First-principles data

Crystal	Symmetry	Case	Theory	Remark	Result
CoBiF5	C2/c	-	r2SCAN+U	-	absolute value of eQV_zz/h at the cobalt nucleus 98.2 MHz; highest pure quadrupole resonance frequency of cobalt 20.7 MHz
MoTa12O33	C2	-	HSE06 hybrid DFT	-	theoretical minimum direct energy gap 4.17 eV; theoretical SOC-corrected band gap 3.80 eV; crystal density 7.32 g/cc; energy relative to the most stable decomposition products -19 meV atom⁻¹
Au6PdSc	C2/m	-	r2SCAN meta-GGA	-	absolute value of eQV_zz/h at the palladium nucleus 26.7 MHz; highest pure quadrupole resonance frequency of palladium 7.44 MHz
Ni4Li3NaF12	Im-3	-	r2SCAN+U	-	energy above the convex hull 28 meV atom⁻¹; crystal density 4.01 g/cc
SnSe2 (01-18) surface	R-3m	terminated by Se (out of SnSe2) over SnSe (out of SnSe2) and SnSe2, from the bulk band edges	HSE06 hybrid DFT	-	surface ionization energy 6.81 eV
La3BiO7	Cmcm	-	HSE06 hybrid DFT	-	theoretical band gap 2.72 eV
Ag3La2Si	Pmm2	-	GGA-PBEsol	-	lowest optical phonon frequency at Γ (imaginary shown as negative) 58.61 cm⁻¹
SrMn3Al9	C2/m	-	r2SCAN meta-GGA	-	V_zz(Sr) 2.97 ×10²¹ V/m²; (V_xx − V_yy)/V_zz at the Sr site 0.63; absolute value of eQV_zz/h at the strontium nucleus 21.9 MHz; highest pure quadrupole resonance frequency of strontium 3.53 MHz
Pr3UO6Cl3	P63/m	at 300 K	r2SCAN meta-GGA	-	phonon thermal conductivity along the a axis 1.2 W m⁻¹ K⁻¹; lattice thermal conductivity along the b axis 1.2 W m⁻¹ K⁻¹; LTC along the c-axis 2.8 W m⁻¹ K⁻¹
CdHg2Se2S	Cmc21	-	HSE06 hybrid DFT	-	theoretical minimum direct energy gap 0.62 eV; theoretical SOC-corrected band gap 0.54 eV
ordered Mg0.5Zn0.5Ga3	P4/mmm	-	r2SCAN meta-GGA	-	bare plasma frequency ω_pl 9.30 eV; rms band velocity at the Fermi level 13.8 ×10⁵ m/s; electrical resistivity times electron MFP 8.18 ×10⁻¹⁶ Ω m²; lowest plasma frequency ω_p 8.96 eV; largest principal plasma frequency 9.47 eV; best-axis ρλ 7.90 ×10⁻¹⁶ Ω m²
HfZrO4	Pc	Sr on Hf's site next to Y on Zr's site, an ordered alloy	HSE06 hybrid DFT	shallow levels aren't counted	lowest stable charge state -3 e
As2Se3	C2/m	electrons	HSE06 with spin–orbit coupling	-	thermopower at 600 K for a doping level of 1e+18 cm⁻³ -499 μV/K; thermopower at 600 K for a doping level of 1e+19 cm⁻³ -303 μV/K; thermopower at 600 K for a doping level of 1e+20 cm⁻³ -130 μV/K; thermopower at 600 K for a doping level of 1e+21 cm⁻³ -62 μV/K
TiGeTe6 (1 0 0) surface	C2/m	terminated by 2 Te over 2 Te and Te	r2SCAN+rVV10	-	surface energy σ 0.18 J/m^2
Pd2Se2IBr3	Pm	on the lattice of Pd2Te2IBr3	rVV10	-	lowest optical phonon frequency at Γ (imaginary shown as negative) -82.00 cm⁻¹
Pt5TiSi	P4/mmm	-	r2SCAN meta-GGA	-	titanium 3d density of states at the Fermi energy per eV per titanium atom 0.75; platinum 5d density of states at the Fermi energy per eV per platinum atom 0.070; silicon 3p density of states at the Fermi energy per eV per silicon atom 0.093
Ti7HfBa8O24	I4mm	-	r2SCAN meta-GGA	-	max. electronic part of the linear EO coefficient r 1.73 pm/V
ZnLaCaGe	F-43m	-	r2SCAN meta-GGA	-	formation energy -0.55 eV/atom
Mn2MgSr3O7	Pmm2	-	r2SCAN+U	-	total magnetic moment per atom 0.36 Bohr magnetons per atom
CuSc2	I4/mmm	-	DFT-LDA	-	DOS within ~0.2 eV of E_F 1.510 states/eV per atom; average Fermi velocity 1.918 10⁵ m/s
Pt2Se3	R-3m	-	r2SCAN+rVV10	-	pressure coefficient of the highest-frequency mode 0.7 cm-1/GPa; γ_i of the highest-frequency mode 0.13; smallest Gruneisen parameter of phonon modes at 50 cm-1 and above -0.09; B_0 43 GPa
Al3Hf3C5	P63/mmc	-	r2SCAN meta-GGA	-	CIELAB lightness L* 61; CIELAB a* 16; b* value 4; CIE 1976 a,b chroma 16
CaBa3Sb2O9	P-3m1	-	r2SCAN meta-GGA	-	electron Fröhlich parameter α_e 1.86; e⁻ polaron binding energy 104 meV; m*_pol (electron) 0.46 m_e; Fröhlich α (holes) 4.68; hole polaron binding energy 273 meV; polaron mass for holes 7.7 m_e
Ba3Sb4O	P21/c	-	r2SCAN+rVV10	-	electron effective mass for density of states calculations 1.2 m_e; effective density of states for electrons at T = 300 K 3.1e+19 cm⁻³; splitting between the lowest and second-lowest conduction bands 0.00 eV; effective mass of a hole (m*_h) 0.85 m_e; hole density-of-states effective mass 1.5 m_e; effective density of states for holes at T = 300 K 4.4e+19 cm⁻³
ZnBeTe2	P-4m2	uniaxially strained by +0.75% along [001]	GGA-PBEsol	without LO-TO splitting	top zone-centre optical mode 477 cm⁻¹
Ga2ZnTeSe3	P1	calculated at 600 K	r2SCAN+rVV10	-	frequency at 50% cumulative lattice thermal conductivity for 100 nm grains 45 cm⁻¹; frequency at 90% cumulative lattice thermal conductivity for 100 nm grains 82 cm⁻¹
Mo2Nb3RbO14	Imm2	-	HSE06 hybrid DFT	-	formation energy -2.35 eV/atom
Ga4CuLa	Cmcm	-	r2SCAN meta-GGA	-	average QTAIM atomic volume of La 21.9 Å3; average QTAIM atomic volume of Cu 15.1 Å3; average QTAIM atomic volume of Ga 19.0 Å3
Cu2GeTe3	Imm2	isolated Se solute atom	r2SCAN+rVV10	it replaces Te; with a chemical potential of -0.14 eV for the replaced atom	impurity solution energy relative to its pure element -0.42 eV
Ag2SnSiS4	Pmn21	-	r2SCAN meta-GGA	-	average Bader charge of Ag 0.45 e; average Bader charge of Sn 1.11 e; average Bader charge of Si 2.66 e; average Bader charge of S -1.17 e
K2NiP2	Cmcm	at 300 K	r2SCAN meta-GGA	-	phonon thermal conductivity along the a axis 1.4 W m⁻¹ K⁻¹; lattice thermal conductivity along the b axis 1.1 W m⁻¹ K⁻¹; LTC along the c-axis 2.2 W m⁻¹ K⁻¹
Bi2Mg2Sr	P-3m1	V_Sr	HSE06 hybrid DFT	-	(0/-) acceptor level above the valence band 0.02 eV; (0/-) acceptor level below the conduction band 1.10 eV; (-/2-) double acceptor level above the valence band 0.08 eV; (-/2-) double acceptor level below the conduction band 1.04 eV